Calculated properties

| crystal | space group | method | result |
|---|---|---|---|
| monoclinic HgPbAg2Se3S | No. 8 | r2SCAN+rVV10 | unit-cell volume 439.5 Å³; number of atoms in the cell 16 |
| rhombohedral vanadium aluminum carbide | No. 166 | PET-OMat-S (machine-learned potential) | unit cell volume (hexagonal axes, 12 atoms) 147.0 Å³ |